First-principles data

β-gallium(III) oxide [C2/m, No. 12], S_O–Ga_i
functional: HSE06
remark: shallow levels aren't counted
lowest stable charge: 1 e